Compound	Space group	Functional	Result
zirconium titanium copper silicide ZrTiCu₂Si₄	P4mm	BLYP	unit cell volume 124.8 Å³; number of formula units Z 1; volume per atom 15.60 Å³
Ta3NbC4	Pm-3m	DFT (LDA)	conventional cell volume 85.91 Å³; number of formula units Z 1
thallium vanadium oxide TlV₃O₈	P2/c	r2SCAN+rVV10	unit-cell volume (Z = 2) 365.0 Å³
scandium sulfide Sc₄S₃	Cmmm	DFT (r2SCAN)	unit cell volume (Z = 2) 268.8 Å³
ordered PbSe₀.₅Te₀.₅	R-3m	revPBE	volume of the conventional unit cell (hexagonal axes) 400.0 Å³; number of atoms in the cell 12; volume per atom 33.33 Å³
calcium cobalt carbide CaCoC	P4₂/mmc	DFT (r2SCAN)	unit-cell volume (Z = 2) 97.80 Å³; volume per atom 16.30 Å³
Mn5B2Si	I4/mcm	PET-OMat-S (machine-learned potential)	volume of the unit cell 317.2 Å³; number of formula units Z 4
C₁₅H₁₄N₂OS	P-1	r2SCAN+rVV10	unit cell volume (66 atoms) 647.5 Å³